DFT results

crystal	symmetry	method	magnetization M [μB per atom]
cubic ThB	Fm$\bar{3}$m, no. 225	r2SCAN+rVV10	0.00
cubic Al$_{2}$ScY	Fm$\bar{3}$m, no. 225	r²SCAN	0.00
D88 Zr$_{5}$Si$_{3}$	-	GGA-PBE	0.00
tetragonal iridium dioxide	P4$_{2}$/mnm, no. 136	r²SCAN	0.00
Cs2Pt	P63/mmc	HSEsol	0.00
cubic AlOs$_{2}$Np	Fm$\bar{3}$m, no. 225	r²SCAN	0.69
hexagonal AuRbTe	P6$_{3}$/mmc, no. 194	GGA-PBE	0.00
KGeSiH	P-3m1	r²SCAN	0.00